Simulation summary

Crystal & Space group & System & Functional & Remark & Result \\
\hline
Mg7SiN6 & Ibam & - & r2SCAN meta-GGA & - & percent change of axes for 1 percent of volume (a) 0.25; percent change of axes for 1 percent of volume (b) 0.24; percent change of axes for 1 percent of volume (c) 0.51 \\
triclinic C$_{15}$H$_{12}$ClF$_2$N$_3$O$_3$ & P-1, #2 & - & r2SCAN+rVV10 shifted to the HSE06 gap & - & calculated onset above band gap 0.03 eV; onset of direct absorption at 10 per μm 3.04 eV; direct absorption at 589 nm 0.00 per μm; efficiency of an ideal solar cell 0.5 μm thick by direct absorption 11.3 % \\
orthorhombic NbFeB$_2$ (niobium iron boride) & Pnma, #62 & double counting: fixed, bands: pbesol, kelvin: 300 & PBEsol+DMFT at 300 K with a fixed double counting, paramagnetic & - & paramagnet's gap by DMFT 0.0 eV; mass enhancement by DMFT 2.48; electronic heat capacity coefficient γ by DMFT, per formula unit 24.3 mJ/(mol K²); paramagnet's largest lasting local moment along one axis by DMFT 0.66 μB; largest instantaneous local moment along one axis by DMFT 1.88 μB \\
tetragonal TaNb$_4$Ga$_3$ intermetallic & I4/mcm, #140 & (101) face, 11.3 Å film & GAM & doubtful: the average over energy may be far from the value at the Fermi level itself, and can even change the other way & density of states within about 0.2 eV of the Fermi level 0.914 states/eV per atom \\
tetragonal La$_4$Si$_2$O$_7$S$_3$ & I4$_1$/amd, #141 & v$_\text{La}$, site 16h at 0 0.01 0.34 & r2SCAN with HSE06 band edges & - & unpaired electrons (charge +2) 1; unpaired electrons (charge +1) 0.00; unpaired electrons (charge -2) 1; unpaired electrons (charge -3) 0.00 \\
SrGa3Cr9O19 & P63/mmc & - & r2SCAN+U & - & net magnetic moment 0.00 μB/atom \\
trigonal Ba$_2$SrAs$_2$ (barium strontium arsenide) & P-3m1, #164 & - & HSE06 hybrid DFT & without LO-TO splitting & highest zone-center phonon frequency 143 cm-1 \\
tetragonal Zn$_4$AuCuPt$_2$La$_2$ & P-4m2, #115 & +0.75% uniaxial strain along [110] & PET-OMAD-S (machine-learned potential) & - & volume 18.9 Å³/atom \\
KTl2PaS4 & P2/m & - & r2SCAN+rVV10 & - & distance to the next valence band 0.89 eV \\
monoclinic Mo$_5$S$_6$Se$_4$ & Cm, #8 & 2D sheet, 2 layers & rVV10 & - & cleavage energy 0.48 J/m2 \\
LaNi4Al8 & I4/mmm & - & r2SCAN meta-GGA & - & field gradient Vzz (La) 5.89 ×10²¹ V/m²; field gradient's asymmetry (La) 0.00; quadrupole coupling size (La) 29.3 MHz; highest NQR line (La) 6.28 MHz; field gradient Vzz (Ni) -2.55 ×10²¹ V/m²; field gradient's asymmetry (Ni) 0.34 \\
NiPSe4 & C2/m & - & r2SCAN+rVV10 & - & bulk modulus 42 GPa \\
Li2FeO3 & C2 & - & HSE06 hybrid DFT & - & calculated band gap 2.15 eV \\
orthorhombic MgB$_7$ (magnesium boride) & Imma, #74 & p-type conduction & r2SCAN with spin–orbit coupling & - & Seebeck coefficient at 600 K (doping 1e+18 per cm³) 700 μV/K; Seebeck coefficient at 600 K (doping 1e+19 per cm³) 502 μV/K; Seebeck coefficient at 600 K (doping 1e+20 per cm³) 306 μV/K; Seebeck coefficient at 600 K (doping 1e+21 per cm³) 124 μV/K \\
triclinic RhSO$_4$F & P-1, #2 & - & r2SCAN meta-GGA & - & electronic permittivity 4.58; ionic permittivity 2.38; refractive index 2.14; birefringence 0.173; reflectance below the gap 0.132; electronic polarisability 10.6 Å³ per formula unit \\
La2Pt2Ag3 & C2/m & - & r2SCAN meta-GGA & - & bulk modulus 91 GPa \\
W3As4 & C2/m & - & r2SCAN meta-GGA & - & calculated band gap 0.00 eV \\
monoclinic Pd$_5$PtCu$_6$ intermetallic & C2/m, #12 & - & r2SCAN meta-GGA & - & mean Bader basin volume (Pd) 15.0 Å³; mean Bader basin volume (Pt) 17.1 Å³; mean Bader basin volume (Cu) 11.5 Å³ \\
Be3ZnSe3Te & Pm & - & PET-OMat-S (machine-learned potential) & - & lowest optical phonon at the zone centre (negative if imaginary) 52.59 cm⁻¹ \\
tetragonal CaLa$_2$Sc intermetallic & P4/mmm, #123 & - & r2SCAN meta-GGA & - & lowest plasmon 9.87 eV; plasmonic quality −ε1/ε2 at 633 nm 0.45; sunlight absorbed by an opaque piece 39 %; daylight through a 10 nm film 29 %; width of hyperbolic range 0.00 eV \\
Mg3Pd12Pt & P4/mmm & - & r2SCAN meta-GGA & - & states at the Fermi level 1.18 per eV per atom \\
Y3Co2B2N3 & I4/mmm & - & r2SCAN with the coupling to phonons & - & Sommerfeld coefficient γ in r2SCAN, with any correction for spin-orbit coupling 5.56 mJ/(mol K²) \\
tetragonal Ni$_3$Mo$_2$CoGeSi$_5$ & P4mm, #99 & - & r2SCAN meta-GGA & - & density 7.026 g/cm³; mean distance to the nearest neighbour 2.386 Å; lattice constant a 3.159 Å; lattice constant c 15.15 Å; mean distance from the Mo site to its 12 nearest neighbours 2.738 Å \\
cubic MgMo$_2$O$_4$ (magnesium molybdenum oxide) & Fd-3m, #227 & - & r2SCAN+U & - & formation energy -2.25 eV/atom \\
monoclinic Li$_2$RuO$_3$ (lithium ruthenium oxide) & C2/m, #12 & (001) face & r2SCAN meta-GGA & - & work function 2.27 eV \\
MnFe2Ir5 & Pbam & - & r2SCAN meta-GGA & - & plasma frequency 3.05 eV; rms Fermi velocity 2.68 ×10⁵ m/s; resistivity times mean free path 15.7 ×10⁻¹⁶ Ω m²; lowest plasma frequency 2.08 eV; highest plasma frequency 3.51 eV; resistivity times mean free path along best axis 12.6 ×10⁻¹⁶ Ω m² \\
monoclinic Ho$_5$CuS$_4$ (holmium copper sulfide) & C2/m, #12 & (31-1) face & r2SCAN meta-GGA & - & work function 2.78 eV \\
AuHf$_2$NSc & P4/mmm & - & r2SCAN meta-GGA & - & field gradient Vzz (Sc) -6.19 ×10²¹ V/m²; field gradient's asymmetry (Sc) 0.00; quadrupole coupling size (Sc) 32.9 MHz; highest NQR line (Sc) 7.05 MHz \\
rhombohedral GaInSSe$_2$ & R3m, #160 & 2D sheet, 3 layers & r2SCAN+D3(BJ) & - & cleavage energy 0.43 J/m2 \\
orthorhombic ZrNbSb (zirconium niobium antimonide) & Pnma, #62 & - & r2SCAN meta-GGA & - & volume 21.0 Å³/atom \\
tetragonal MgAg$_2$SnTe$_4$ (magnesium silver tin telluride) & P-42m, #111 & - & r2SCAN meta-GGA & - & formation energy -0.38 eV/atom \\
Fm-3m Au(111) on Fd-3m ZrMo2(110) & - & - & r2SCAN+rVV10 & - & work of separation 4.00 J/m²; shortest distance across 2.70 Å; contact potential 1.29 eV \\